polar orthorhombic HfO2 (space group Pca21), Hf 4f XPS peak, reference: hafnium, in space group 194 by DFT-r2SCAN => binding energy relative to the valence band maximum 14.37 eV, XPS binding energy shift 0.17 eV, core-level shift excluding final-state screening -1.75 eV, final-state contribution to the core-level shift 1.92 eV